Simulation summary

CoPt2Pd2 in I4mm | EAM (force field) | second-order elastic constant C<sub>44</sub>: 90.31 GPa | ν<sub>VRH</sub>: 0.377 | polycrystalline P-wave velocity: 4.643 km/s | transverse sound velocity v<sub>t</sub> of the polycrystalline aggregate: 2.062 km/s | Debye temperature from elastic wave velocities: 287.1 K
trigonal HfTiN in P3m1 | PBEsol | second-order elastic constant C<sub>44</sub>: 17.28 GPa